Compound; Space group; Case; Theory; Remark; Calculated energy gap [eV]; observed
Cu₂TiV₃(PO₄)₆; P1; -; HSE06; -; 0.5; -
1T-palladium diselenide; -; at 10 GPa; rev-vdW-DF2; -; 0.0; PdSe2 (orthorhombic, Pbca): band gap = 0.4 eV (polycrystal, thermal gap, p-type)
MnV₃O₈; Cm; -; HSE06; -; 1.1; -
VMo₂; P2₁/m; -; r2SCAN; -; 0.0; -
LuWO4; P2/c; -; r2SCAN+D3(BJ); -; 0.0; -
KZrF₅; Immm; -; DD-r2SCANH; -; 12.8; -
Fe2CoPt4Cu; P4mm; -; r2SCAN; -; 0.0; -
magnesium telluride (MgTe); R3m; -; HISS; -; 3.7; MgTe (phase not stated): band gap = 3.49 eV
antimony pentafluoride (SbF₅); C2/c; -; HSE06; -; 6.3; -
CsCuBrF2; Cmcm; -; HSE06; -; 2.6; -
Y2ZnGe2; C2/m; -; r2SCAN; -; 0.0; -
Ba₄IrAuI₂; P2/m; -; HSE06; -; 0.0; -
In₅AlSb₆; R3; -; HSEsol; -; 0.5; -
LiAmCl₄; I4₁/a; -; r2SCAN; -; 0.6; -
In₂Se₅; I4/m; -; r2SCAN+rVV10; -; 1.6; -
CoNi2; -; (0001) film, about 12 Å thick ({111} on the underlying cubic axes), with Pt for the outermost Ni; PBEsol+SOC; -; 0.0; -
Rb₂UNp₂S₆; C2/m; -; HSE06; -; 2.0; -
V₂CSe₂; R3̄m; -; HSE06; -; 0.0; -
KTlH₂F₄; I422; -; B3LYP; -; 6.3; -
C16H13BrO4; P-1; -; r2SCAN+rVV10; -; 2.7; -
PbBiPO₆; P312; -; HSE06; -; 2.2; -
ordered ZnSnS₁.₅Se₀.₅; Cm; -; B1WC; -; 1.6; -
CsHSe; P2₁/m; -; LDA; -; 2.3; -
LT-magnesium nickel hydride; -; -; r2SCAN; -; 1.9; band gap = 1.68 eV (low-temperature monoclinic, powder, resistivity and reflection)
Fr₂CrSe₂; Ibam; -; HSE06; -; 2.2; -
Ru₂FeSi; P4/mmm; -; HSE06; -; 0.0; -
Ag₆VF₁₂; R3̄; -; HSE06; -; 0.0; -
RbIr(PO₄)₂; R3̄; -; HSE06; -; 1.1; -
Cd₂(PO₄)(OH); P1̄; -; r2SCAN; -; 2.9; -
Ga₃AsSb₂; F222; -; HSE06; -; 0.0; -
LiPbInO₄; Imma; -; HSE06; -; 2.6; -
TiPt₂S₂Se₄; P3m1; -; r2SCAN+D3(BJ)+SOC; doubtful: the gap is so narrow that the bands may be crossed or inverted; 0.1; -